First-principles data

According to HSE06, rhombohedral ZnIn2TiO6 (No. 146) has an electronic dielectric constant of 4.45, an optical index n of 2.11, a linear birefringence of 0.106, a normal-incidence reflectance below the band gap of 0.127 and an αel of 14.8 Å³ per formula unit. At the r2SCAN and r2SCAN+rVV10 level, orthorhombic Rb2Pd3Se4 (No. 70) shows an electronic dielectric constant of 7.19, an ionic contribution to the dielectric constant of 2.74, an optical index n of 2.68, a linear birefringence of 0.378, a normal-incidence reflectance below the band gap of 0.209 and an αel of 38.0 Å³ per formula unit.